DFT results

RbLi2F3 [I4/mmm, #139] | WC | cell volume 148.3 Å³ | number of atoms in the cell 12
Pt3Zn [Cmmm, #65] | DFT-PBEsol | unit cell volume 116.5 Å³ | number of formula units Z 2
InAlP2 [P3m1] | DFT-r2SCAN | volume of the conventional unit cell 91.90 Å³ | number of atoms in the cell 4
Cd3Hg2STe4 [R3m, #160] | PET-OMAD-S (machine-learned potential) | volume of the unit cell (hexagonal axes, 30 atoms) 971.9 Å³ | volume per atom 32.40 Å³
Ca2ZrTiGe2O10 [P-1, #2] | DFT-r2SCAN | volume of the unit cell 202.2 Å³ | number of atoms in the cell 16
Nb2V2O7F5 [P1] | r2SCAN+rVV10 | conventional cell volume 214.4 Å³ | number of formula units Z 1 | volume per atom 13.40 Å³
Al2SnBi2 [I4/mmm] | DFT-PBEsol | unit cell volume (10 atoms) 256.6 Å³
Fe2CoNi2Pt [P4/mmm, #123] | DFT-r2SCAN | unit cell volume 72.18 Å³ | number of formula units Z 1
Ba2CoTiO6 [P-3m1] | r2SCAN+U | conventional cell volume 140.0 Å³ | number of atoms in the cell 10
ScAl5As5Se [P1, #1] | HISS | cell volume (Z = 1) 222.8 Å³
K2AgVS4 [Fddd, #70] | r2SCANh | unit cell volume 1685 Å³ | number of atoms in the cell 64 | volume per atom 26.33 Å³
BaGa2GeSe6 [P1] | DFT-HSE06 | volume of the unit cell 276.4 Å³ | number of atoms in the cell 10
SrTa2As2O11 [Cm] | DFT-r2SCAN | cell volume (32 atoms) 471.4 Å³
VN [P63/mmc, #194] | DFT-PBE | volume of the unit cell 34.77 Å³ | number of atoms in the cell 4
PN2H [P2/c, #13] | DFT-r2SCAN | volume of the unit cell (32 atoms) 298.6 Å³
Tl2PtCl6 [Fm-3m, #225] | r2SCAN+SOC | volume of the conventional unit cell 951.4 Å³ | number of formula units Z 4
Cd2Zn4S3Te3 [P3m1, #156] | DFT-PBEsol | cell volume V (12 atoms) 303.3 Å³
Fe3Ge2Si [P6/mmm, #191] | DFT-r2SCAN | conventional cell volume (Z = 1) 84.84 Å³
SrZrP2O8 [C2/m, #12] | MACE-MPA-0 (machine-learned potential) | volume of the conventional unit cell (Z = 2) 352.6 Å³
BaNi2P2 [I4/mmm, #139] | DFT-r2SCAN | unit cell volume (10 atoms) 183.6 Å³
CaPb2O3 [Immm, #71] | DFT-r2SCAN | volume of the unit cell (12 atoms) 197.3 Å³
wurtz-stannite Ag2HgGeS4 [Pmn21, #31] | DFT-PBEsol | volume of the unit cell 359.7 Å³ | number of atoms in the cell 16
InGaS3 [Cmc21, #36] | rVV10 | volume of the conventional unit cell (Z = 4) 462.3 Å³
Ti4Mn6AlGe [P-3m1, #164] | DFT-r2SCAN | cell volume V (12 atoms) 172.2 Å³ | volume per atom 14.35 Å³
BaBiSbSe2 [P21/m, #11] | DFT-r2SCAN | volume of the conventional unit cell (Z = 8) 1416 Å³
Mg4CdHgZn2Se8 [Pm, #6] | DFT-HSE06 | volume of the unit cell 419.1 Å³ | number of atoms in the cell 16 | volume per atom 26.20 Å³
Bi3SbSe2Te4 [Pm, #6] | HSE06+D3 | unit-cell volume 320.9 Å³ | number of formula units Z 1
B2 MgAu [Pm-3m, #221] | PET-OMat-S (machine-learned potential) | conventional cell volume 36.08 Å³ | number of atoms in the cell 2 | volume per atom 18.04 Å³
Y6Fe4AgAu [I4/mmm, #139] | DFT-r2SCAN (remark: doubtful: it relaxed to a cell whose proportions differ from the given one's by over 8%) | unit-cell volume (Z = 2) 525.2 Å³
HfSi3O8 [R3m, #160] | DFT-PBEsol | unit cell volume (hexagonal axes) 712.8 Å³ | number of formula units Z 3
YPt2 [Cmcm, #63] | DFT-r2SCAN | unit-cell volume (Z = 4) 231.2 Å³ | volume per atom 19.27 Å³
LaClBrI [R3m, #160] | rVV10 | unit cell volume (hexagonal axes, 12 atoms) 414.3 Å³